Computed values

C3H7N4Cl in C2/c by DFT-HSE06 → calculated direct band gap 5.54 eV, calculated energy gap including spin-orbit interaction 5.37 eV